Simulation summary

PBEsol+DMFT predicts that Ni7Cd [Fm-3m] has an electronic specific heat coefficient C<sub>el</sub>/T of 121.76 mJ/(mol K²). r2SCAN, harmonic, at constant volume gives Ba<sub>3</sub>Hf<sub>2</sub>O<sub>7</sub> [I4/mmm, No. 139] a C<sub>V</sub>(298 K) from r2SCAN harmonic phonons of 254 J/(mol K). r²SCAN predicts that CaIr<sub>2</sub>Al<sub>9</sub> [I4<sub>1</sub>/amd, No. 141] has a convex hull distance ΔE<sub>hull</sub> of 54 meV atom⁻¹, a cohesion energy of 4.62 eV per atom, a density of states at the Fermi level of 0.40 per eV per atom, a Sommerfeld parameter γ from the bare DOS at E<sub>F</sub> of 11.3 mJ/(mol K²), a mass per unit volume of 5.59 g/cm³ and an energy of formation including the spin-orbit interaction of -0.560 eV per atom. PBEsol+DMFT gives C54 TiGe<sub>2</sub> [Fddd, No. 70] an electronic specific heat coefficient C<sub>el</sub>/T of 2.904 mJ/(mol K²). r²SCAN gives Sr2Pt2Si [C2/c] a convex hull distance ΔE<sub>hull</sub> of 62 meV atom⁻¹, a cohesion energy of 4.88 eV per atom, a density of states at the Fermi level of 0.40 per eV per atom, a Sommerfeld parameter γ from the bare DOS at E<sub>F</sub> of 4.75 mJ/(mol K²), a mass per unit volume of 8.55 g/cm³ and an energy of formation including the spin-orbit interaction of -0.932 eV per atom. PBEsol+DMFT predicts that PdNiO2 [R-3m] has an electronic specific heat coefficient C<sub>el</sub>/T of 26.472 mJ/(mol K²). r²SCAN predicts that Ag<sub>6</sub>InSb [P-6m2, No. 187] has a convex hull distance ΔE<sub>hull</sub> of 67 meV atom⁻¹, a cohesion energy of 2.77 eV per atom, a density of states at the Fermi level of 0.24 per eV per atom, a Sommerfeld parameter γ from the bare DOS at E<sub>F</sub> of 4.56 mJ/(mol K²), a mass per unit volume of 9.68 g/cm³ and an energy of formation including the spin-orbit interaction of 0.006 eV per atom. r2SCAN, harmonic, at constant volume gives CaMg [Pm-3m] a C<sub>V</sub>(298 K) from r2SCAN harmonic phonons of 47.8 J/(mol K). r²SCAN predicts that CaRhZn2Ga [Imm2] has a convex hull distance ΔE<sub>hull</sub> of 87 meV atom⁻¹, a cohesion energy of 3.10 eV per atom, a density of states at the Fermi level of 0.49 per eV per atom, a Sommerfeld parameter γ from the bare DOS at E<sub>F</sub> of 5.80 mJ/(mol K²) and a mass per unit volume of 6.37 g/cm³. r2SCAN+rVV10 gives PdSbTe<sub>4</sub> [P2/m, No. 10] a convex hull distance ΔE<sub>hull</sub> of 49 meV atom⁻¹, a cohesion energy of 3.06 eV per atom, a density of states at the Fermi level of 0.47 per eV per atom, a Sommerfeld parameter γ from the bare DOS at E<sub>F</sub> of 6.66 mJ/(mol K²), a mass per unit volume of 7.37 g/cm³ and an energy of formation including the spin-orbit interaction of -0.178 eV per atom. r²SCAN gives Ca<sub>2</sub>ZrPt<sub>7</sub>P<sub>3</sub> [I-4m2, No. 119] a convex hull distance ΔE<sub>hull</sub> of 0.0 meV atom⁻¹, a cohesion energy of 5.72 eV per atom, a density of states at the Fermi level of 0.33 per eV per atom, a Sommerfeld parameter γ from the bare DOS at E<sub>F</sub> of 10.0 mJ/(mol K²), a mass per unit volume of 12.06 g/cm³ and an energy of formation including the spin-orbit interaction of -1.088 eV per atom. r²SCAN gives VNi<sub>15</sub>Al<sub>4</sub> [P4/mmm, No. 123] a convex hull distance ΔE<sub>hull</sub> of 0.0 meV atom⁻¹, a cohesion energy of 4.84 eV per atom, a density of states at the Fermi level of 0.49 per eV per atom, a Sommerfeld parameter γ from the bare DOS at E<sub>F</sub> of 23.4 mJ/(mol K²) and a mass per unit volume of 7.90 g/cm³.